| compound | symmetry | method | result |
|---|---|---|---|
| β-SnTe | - | DFT-r2SCAN | unit-cell volume 259.0 Å³; number of formula units Z 4; volume per atom 32.37 Å³ |
| BaN2 | C2/c | DFT-HSE06 | unit-cell volume (12 atoms) 222.0 Å³ |
| tetragonal ordered Hf0.5Ti0.5O2 | P-4m2, no. 115 | DFT-PBE | unit cell volume (6 atoms) 64.23 Å³; volume per atom 10.71 Å³ |
| monoclinic Pb2(CN2)S | P2_1/m, no. 11 | DFT-r2SCAN | unit cell volume 243.5 Å³; number of atoms in the cell 12 |
| tetragonal Pd4Zn2InSn | P4/mmm, no. 123 | DFT-HSE06 | cell volume V (8 atoms) 127.6 Å³ |
| hexagonal Li2AgP | P6_3/mmc, no. 194 | PET-OMAD-S (machine-learned potential) | cell volume V 120.4 Å³; number of atoms in the cell 8 |
| tetragonal Ti8Rh | I4/mmm, no. 139 | BEEF-vdW | cell volume (Z = 2) 297.3 Å³ |
| cubic Na2O | Fm-3m, no. 225 | DFT-PBEsol | unit cell volume (12 atoms) 170.0 Å³ |